| Compound | Space group | Theory | Result |
|---|---|---|---|
| tetragonal V₂Co | I4/mcm | DFT (PBEsol) | unit cell volume 146.3 Å³; number of atoms in the cell 12; volume per atom 12.19 Å³ |
| Ni3Sn-type ZrNi₃ | - | r2SCAN meta-GGA | unit cell volume 102.6 Å³; number of formula units Z 2; volume per atom 12.82 Å³ |
| rhombohedral NiRuF₆ | R3̄ | DFT (PBE) | unit cell volume (hexagonal axes, 24 atoms) 310.6 Å³; volume per atom 12.94 Å³ |
| trigonal ordered InP₀.₅Sb₀.₅ | P3m1 | RPBE+D3 | unit cell volume 124.0 Å³; number of atoms in the cell 4; volume per atom 31.00 Å³ |
| monoclinic La₂Pd₄Pt₂Al | C2/m | DFT (PBEsol) | unit cell volume (Z = 2) 332.9 Å³; volume per atom 18.50 Å³ |
| tetragonal neodymium ditelluride | P4/nmm | PBE+D3 | unit cell volume 178.9 Å³; number of atoms in the cell 6; volume per atom 29.82 Å³ |
| Zr2IBrCl2 | P-1 | r2SCAN+rVV10 | unit cell volume 308.2 Å³; number of formula units Z 2; volume per atom 25.68 Å³ |
| monoclinic MgWS₄ | P2/c | HSE06 hybrid DFT | unit cell volume 245.0 Å³; number of atoms in the cell 12 |
| cubic La₃Au₃Sb₄ | I4̄3d | PET-OMat-S (machine-learned potential) | unit cell volume (Z = 4) 1072 Å³ |
| tetragonal YCuMnGe₂ | I4̄m2 | MACE-MPA-0 (machine-learned potential) | unit cell volume (Z = 2) 175.0 Å³ |
| CdZn3SeSTe2 | Cm | DFT-LDA | unit cell volume 404.6 Å³; number of formula units Z 2; volume per atom 25.28 Å³ |
| rhombohedral La₂Co₃Ga | R3̄m | DFT (PBEsol) | unit cell volume (hexagonal axes) 296.3 Å³; number of formula units Z 3; volume per atom 16.46 Å³ |